1. Rb3PrTb2Te6 (space group C2/m): DFT-HSE06 (remark: 4f levels left out) calculated direct band gap 2.53 eV, calculated SOC-corrected band gap 1.62 eV, calculated smallest same-k valence-to-conduction gap with SOC 2.41 eV
2. Ca2Pd4GeAs3 (space group P-4m2): DFT-r2SCAN DOS at the Fermi level 0.49 per eV per atom
3. Y3TaRu4 (space group P4/mmm): DFT-r2SCAN mean imaginary part of the interband dielectric function from 800 to 2500 nm 29
4. CaLa2Ta2N6 (space group I4/mmm): DFT-r2SCAN elastic constant C11 276 GPa, elastic constant C12 140 GPa, elastic constant C13 68.7 GPa, elastic constant C33 232 GPa, elastic constant C44 50.5 GPa, elastic constant C66 143 GPa
5. Fe4Ga (space group I4/m): DFT-r2SCAN magnetic moment 2.00 Bohr magnetons per atom
6. Zr12ZnIn3 (space group P4/mmm): DFT-r2SCAN shear modulus 52.8 GPa, modulus of elasticity 134 GPa, negative ratio of transverse to axial strain 0.27, density ρ 7.16 g cm⁻³, hydrostatic bulk modulus 99.0 GPa, universal elastic anisotropy index 0.64
7. ScZn2In (space group Cmcm): DFT-r2SCAN Im ε_inter at ħω = 0.5 eV 47, Im ε_inter at ħω = 0.75 eV 44, Im ε_inter at ħω = 1 eV 34, Im ε_inter at ħω = 1.25 eV 32, Im ε_inter at ħω = 1.5 eV 28, Im ε_inter at ħω = 2 eV 22
8. InTiPt6 (space group P4/mmm): TM near-Fermi-level density of states (DOS, window half-width ≈ 0.2 eV) 0.542 states/eV per atom
9. Ti2VCo3H5 (space group P4/nmm), double counting: fixed, bands: r2scan, kelvin: 600: r2SCAN+DMFT at 600 K with a fixed double counting, paramagnetic PM-state E_gap (DMFT) 0.0 eV, maximum single-axis long-lived local moment of the paramagnetic phase from DMFT 1.01 μB, max. local √⟨m_z²⟩ (DMFT) 1.88 μB
10. OsPS (space group P21/c), holes: r2SCAN + SOC (remark: The undoped crystal's own electrons and holes change the coefficient by 10 μV/K or more up to 10¹⁹ per cm³ at 900 K, and the second set's often at heavier doping and lower temperature too. Those values hang on the gap, and on giving electrons and holes the same relaxation time. r2SCAN usually makes a gap too narrow. HSE06 gives these bands a gap of 1.56 eV) thermopower S with 1e+18 carriers/cm³ at 600 K 764 μV K⁻¹, thermopower S with 1e+19 carriers/cm³ at 600 K 566 μV K⁻¹, thermopower S with 1e+20 carriers/cm³ at 600 K 370 μV K⁻¹, thermopower S with 1e+21 carriers/cm³ at 600 K 180 μV K⁻¹
11. C12H12Cl2N2Pt (space group C2/c): r2SCAN+rVV10 hole effective mass at 2° from the c* axis 10 mₑ, hole band mass in a direction inclined at 2° to [100] 22 mₑ, m_h* along b 34 mₑ
12. Li2Mg5Ti3O5N3F2 (space group P4mm): r2SCAN+rVV10 density ρ 4.00 g cm⁻³, decomposition energy ΔE_d (compound minus competing phases) 38 meV/atom, cohesive energy of the solid 5.60 eV atom⁻¹, DOS at the Fermi level 0.12 per eV per atom